DFT results

With r2SCAN+rVV10, we obtain for AcSb [Fm-3m] a unit-cell volume of 310.6 Å³, a number of formula units Z of 4 and a volume per atom of 38.83 Å³.